Simulation summary

When Rb3KCl4 (space group Pm-3m) is calculated with PBE, the unit cell volume is 292.8 Å³ and the number of atoms in the cell is 8.

We ran PET-OMAD-S (machine-learned potential) on ScInN₂ (space group Amm2) and found that its volume of the conventional unit cell is 285.4 Å³ and its number of atoms in the cell is 24.

When Ga₂TaBiO₈ (space group Cmmm) is calculated with r²SCAN, the unit cell volume (Z = 2) is 270.9 Å³.

When Be₂(NH₃)Te₂ (space group Cmc2₁) is calculated with r²SCAN+rVV10, the unit-cell volume (32 atoms) is 477.8 Å³.

We ran r²SCAN on La₁₁AgAl₆B₆₀ (space group P4/mmm) and found that its cell volume V is 874.4 Å³ and its number of formula units Z is 1.

We ran SevenNet-l3i5 (machine-learned potential) on BaCu2Ge (space group C2/m) and found that its unit cell volume (Z = 2) is 179.5 Å³.

When tin(IV) oxide (SnO₂) (space group R32) is calculated with PET-OMat-S (machine-learned potential), the unit cell volume (hexagonal axes) is 718.8 Å³, the number of formula units Z is 9 and the volume per atom is 26.62 Å³.

We ran r²SCAN on PbSn2GeS4 (space group Cm) and found that its unit cell volume is 417.4 Å³ and its number of formula units Z is 2.